## Fe3Ru (space group P4/mmm)
r²SCAN results
Im ε_inter at ħω = 0.5 eV: 64
Im ε_inter at ħω = 0.75 eV: 57
Im ε_inter at ħω = 1 eV: 44
Im ε_inter at ħω = 1.25 eV: 37
Im ε_inter at ħω = 1.5 eV: 32
Im ε_inter at ħω = 2 eV: 26

## Ho2Si4CN6 (space group P21/c), P(C) center
r2SCAN with HSE06 band edges results
remark: further charges may be stable
0–0 transition energy for hole capture starting from charge state 0: 3.80 eV
Franck–Condon shift for hole capture at charge 0: 0.65 eV
mean phonon energy ħω for hole capture at q = 0: 61 meV
lower limit of the Huang-Rhys parameter for hole capture at q = 0: 10.6
classical barrier for nonradiative hole capture in charge state 0: 3.82 eV
emission peak energy for radiative hole capture in charge state 0: 3.15 eV

## CaFeMnP2 (space group I-4m2)
GGA-PBEsol results
ΔHf: -0.91 eV per atom

## CaF2 (space group Fm-3m), vacancy of Ca next to a vacancy of F
HSE results
remark: the host may rearrange around v_Ca–v_F(+2); a lower state of v_Ca–v_F(+2) may be missing; the host may rearrange around v_Ca(+1); a lower state of v_Ca(+1) may be missing
complex binding energy (positive = bound) for Fermi level at the host's own trapped hole's level: -0.01 eV

## SrAu2Si2 (space group I4/mmm)
r²SCAN results
one-dimensional rms displacement of Sr atoms at 0 K: 0.041 Å
one-dimensional rms displacement of Au atoms at 0 K: 0.038 Å
one-dimensional rms displacement of Si atoms at 0 K: 0.052 Å

## CaMg3Sb2N6 (space group P1)
PET-OMat-S (machine-learned potential) results
average volume per atom: 14.8 Å³ per atom

## RbTlCu2Cl4 (space group I222)
r2SCAN+rVV10 results
E_hull: 39 meV atom⁻¹
atomisation energy per atom: 3.26 eV per atom
mass per unit volume: 4.38 g/cm^3
formation energy with SOC: -1.148 eV per atom

## La3Pd2Sb4 (space group C2/m)
r2SCAN+rVV10 results
antimony 5s occupation number per atom: 1.5
centroid of the occupied Sb 5s PDOS (EF = 0): -9.57 eV
antimony 5p occupation number per atom: 3.5
centroid of the occupied Sb 5p PDOS (EF = 0): -2.87 eV

## Sr2MnO3S (space group P4/nmm)
r²SCAN results
DOS at EF: 0.14 per eV per atom

## CaGa2Sn (space group Pnma)
PET-OMAD-S (machine-learned potential) results
average volume per atom: 22.9 Å³ per atom

## TaRu3 (10-11) (space group P-6m2), terminated by Ru over Ru and Ta and, on the other side, terminated by Ru over Ta
r²SCAN results
average surface energy: 2.67 J/m2
average tensile surface stress (τ11 + τ22)/2: 5.0 N/m

## Mg5NiPt4 (space group P4/mmm)
r²SCAN results
density of states at the Fermi level with spin-orbit coupling: 0.23 per eV per atom
spin-orbit-corrected cohesive energy E_coh: 4.08 eV per atom